Calculated properties

r²SCAN run on Mn6PrSn6 (Immm, no. 71) finished: Pr 5d orbital occupancy per atom = 2.6, band center ε_5d − EF of occupied Pr states = -2.48 eV, Mn 3d orbital occupancy per atom = 5.6, band center ε_3d − EF of occupied Mn states = -3.01 eV, Sn 5s orbital occupancy per atom = 1.5, band center ε_5s − EF of occupied Sn states = -7.67 eV
r²SCAN with spin–orbit coupling run on FeAl3 (iron trialuminide) (P42/mnm, no. 136) (remark: The undoped crystal's own electrons and holes change the coefficient by 10 μV/K or more up to 10¹⁸ per cm³ at 300 K, up to 10¹⁹ at 600 K and up to 10²⁰ at 900 K, and the second set's often at heavier doping and lower temperature too. Those values hang on the gap, and on giving electrons and holes the same relaxation time. HSE06 gives these bands a gap of 0.65 eV) finished: intrinsic a-axis thermopower at 300 K = 163 μV K⁻¹, intrinsic a-axis thermopower at 600 K = 122 μV K⁻¹, intrinsic a-axis thermopower at 900 K = 85 μV K⁻¹, Sc (undoped, 300 K) = 198 μV K⁻¹, Sc (undoped, 600 K) = 128 μV K⁻¹, Sc (undoped, 900 K) = 89 μV K⁻¹
r²SCAN run on KAgCO3 (Ibca) finished: theoretical band gap = 2.68 eV
r²SCAN+D3(BJ) run on CdI2-type hafnium diselenide, uniaxially strained by +1.6% along [1-100], zero transverse strain finished: lowest zone-center optical phonon frequency (negative if imaginary) = 102.1 cm⁻¹
r²SCAN with HSE06 band edges run on LuO2Rb (R-3m, no. 166), lutetium-on-rubidium antisite defect (Lu_{Rb}) finished: unpaired-electron count n_unp at a net charge of +2 = 0.00, unpaired-electron count n_unp at a net charge of +1 = 1
r²SCAN+rVV10 run on Cl7INb3 (P3m1, no. 156) finished: B/G = 1.73, speed of longitudinal sound waves = 3.30 km s⁻¹, transverse sound velocity = 1.89 km s⁻¹, Debye sound velocity vD = 2.09 km s⁻¹, Debye temperature = 213 K, κ_min = 0.46 W m-1 K-1
TM run on wurtzite boron phosphide, +1.5% (10-10) biaxial strain, out-of-plane dimension fixed finished: strain-induced change in total energy = 7.228 meV per atom, mean biaxial stress (tension positive) = 6.678 GPa
GGA-PBEsol run on AuLiO2Te2Y2 (P-4m2, no. 115) finished: lowest zone-center optical phonon frequency (negative if imaginary) = 39.50 cm⁻¹
r²SCAN run on Ge13PSi18 (Pm, no. 6) finished: P-site Vzz = 1.68 ×10²¹ V/m², EFG asymmetry (P) = 0.82
optB88-vdW run on Sc3In2Al2N7 (R-3m) (remark: doubtful: it includes the strain energy of another functional's geometry) finished: E_f = -1.23 eV per atom
r²SCAN run on RhRuS4 (P21/c, no. 14) finished: elastic tensor component C44 = 74.5 GPa, elastic tensor component C55 = 70.6 GPa, elastic tensor component C66 = 67.4 GPa, elastic tensor component C15 = 9.5 GPa, elastic tensor component C25 = 2.7 GPa, elastic tensor component C35 = -22.9 GPa
r²SCAN run on Sb4Zr5 (P63/mcm, no. 193) finished: elastic compliance sum S11 + S12 at 0 K = 4.39 1/TPa, elastic compliance S13 at 0 K = -1.44 1/TPa, elastic compliance S33 at 0 K = 5.98 1/TPa